Simulation summary

1. ordered Zr0.75Ti0.25N (space group Pm-3m, cubic): AM05 unit cell volume 90.07 Å³, number of atoms in the cell 8, volume per atom 11.26 Å³
2. Al2ScGe2 (space group P-3m1, trigonal): r2SCAN unit cell volume 95.70 Å³, number of atoms in the cell 5
3. CuAgZn (space group P3m1, trigonal): r2SCAN+D3(BJ) unit cell volume 41.98 Å³, number of formula units Z 1, volume per atom 13.99 Å³
4. CaMgF4 (space group Cmc21): r2SCAN+rVV10 unit cell volume 290.4 Å³, number of atoms in the cell 24
5. RbCsO (space group Pmn2_1, orthorhombic): r2SCAN unit cell volume (6 atoms) 176.9 Å³, volume per atom 29.49 Å³
6. silicon carbide (SiC) (space group Pmm2, orthorhombic): PET-MAD-S 1.6 (machine-learned potential) unit cell volume (Z = 4) 85.72 Å³
7. Au2NiPt (space group P2/m, monoclinic): MACE-MPA-0 (machine-learned potential) unit cell volume 189.2 Å³, number of atoms in the cell 12
8. potassium sulfate (K2SO4) (space group Pnma, orthorhombic): r2SCAN unit cell volume (28 atoms) 429.8 Å³
9. GaNb3C2 (space group P6_3/mmc, hexagonal): r2SCAN unit cell volume (Z = 2) 160.2 Å³
10. ZrPH (space group P-6m2): PBE unit cell volume (Z = 1) 38.79 Å³
11. Bi2TbO4Br (space group P4/mmm, tetragonal): r2SCAN unit cell volume (8 atoms) 139.9 Å³
12. RuPt2CoSi4 (space group Pm, monoclinic): PBEsol unit cell volume 109.1 Å³, number of atoms in the cell 8, volume per atom 13.63 Å³
13. NbCu3Se3Te (space group R3m, rhombohedral): OFR2 unit cell volume (hexagonal axes, 24 atoms) 548.8 Å³
14. Cd8Pt (space group I4/mmm, tetragonal): HSE06 unit cell volume (18 atoms) 366.0 Å³
15. CuAsTe3 (space group Cmc2_1, orthorhombic): vdW-DF3-opt2 unit cell volume 566.1 Å³, number of formula units Z 4
16. Li4HF3 (space group Pm-3m, cubic): r2SCAN unit cell volume 63.91 Å³, number of atoms in the cell 8
17. Ni4Pd2PtCo (space group P4mm, tetragonal): PBEsol unit cell volume (Z = 1) 97.18 Å³
18. Hg2AsBr (space group Pmma, orthorhombic): r2SCAN+rVV10 unit cell volume 238.9 Å³, number of atoms in the cell 8
19. InAlY2N4 (space group Cmmm, orthorhombic): PBEsol unit cell volume 204.2 Å³, number of formula units Z 2
20. Ir4CeLaP4 (space group P4mm, tetragonal): r2SCAN unit cell volume (10 atoms) 167.6 Å³
21. boron carbide (B4C) (space group Cm, monoclinic): r2SCAN+D3 unit cell volume 214.8 Å³, number of atoms in the cell 30
22. cubic strontium titanate (space group Pm-3m, cubic): PBEsol unit cell volume (Z = 1) 59.00 Å³
23. VLaP2 (space group F-43m, cubic): r2SCAN+rVV10 unit cell volume (Z = 16) 1271 Å³
24. K2HF (space group P4/mmm, tetragonal): PET-MAD-S 1.6 (machine-learned potential) unit cell volume 80.29 Å³, number of atoms in the cell 4, volume per atom 20.07 Å³